Computed values

Compound; Space group; System; Theory; Adsorption energy of whole N2 in RPBE [eV]
Pr3CuSi2; Pnma; (101) surface; RPBE; -1.56
Nb2O3; C2/c; (100) surface; RPBE; -0.21